First-principles data

compound  symmetry  theory  basal-plane ρλ [10⁻¹⁶ Ω m²]  ρλ along the c-axis [10⁻¹⁶ Ω m²]  ν$_{VRH}$  polycrystalline P-wave velocity [km/s]  speed of sound (shear waves, polycrystal) [km/s]  elastic Debye temperature θ$_D$ [K]
BaSr2GaO  P4/mmm  GGA-PBEsol  18.39  27.68  0.248  3.908  2.262  247.6